DFT results

Formula	Symmetry	System	Functional	Electron-phonon mass enhancement parameter λ at the r2SCAN level, after any spin-orbit coupling correction
TiVC2	Pmmn	spin-orbit: if heavy	linear response in r²SCAN	0.80